Calculated properties

ordered Zn0.5Hg0.5Se (space group Cm, No. 8), -1% [001] uniaxial strain | MACE-MPA-0 (machine-learned potential) | energy relative to the unstrained cell: 0.401 meV/atom | uniaxial stress, positive in tension: -0.468 GPa
Tl2CeAg2Se4 (space group C2/m, No. 12) | r2SCAN+rVV10 | volume: 26.3 Å³/atom
Tl2Mn3Br8 (space group C2/m, No. 12) | r2SCAN+U+rVV10 | field gradient Vzz (Tl): -9.10 ×10²¹ V/m² | field gradient's asymmetry (Tl): 0.07
Ca3Ga5 (space group Cmcm, No. 63), holes | HSE06 + spin-orbit coupling | Seebeck coefficient at 300 K (doping 1e+20 per cm³): 5 μV/K | Seebeck coefficient at 300 K (doping 1e+21 per cm³): 3 μV/K
Nd2OsSi2 (space group C2/m, No. 12) | r2SCAN+rVV10 | volume: 21.4 Å³/atom
BiCoPa2O8 (space group I-4, No. 82) | r2SCAN+U | mean Bader basin volume (Bi): 16.3 Å³ | mean Bader basin volume (Co): 9.0 Å³ | mean Bader basin volume (Pa): 15.0 Å³ | mean Bader basin volume (O): 12.7 Å³
Ba3TeS2 (space group Immm) | r2SCAN+rVV10 shifted to the HSE06 gap | refractive index at long wavelengths: 2.20 | electronic permittivity: 4.84 | refractive index at 589 nm: 2.35 | birefringence at long wavelengths: 0.009 | birefringence at 589 nm: 0.019 | onset of direct absorption at 1 per μm: 2.72 eV
Y4BiTe3 (space group Cmmm, No. 65) | r2SCAN+rVV10 | interband ε2 (3 eV): 6.6 | interband ε2 (5 eV): 9.2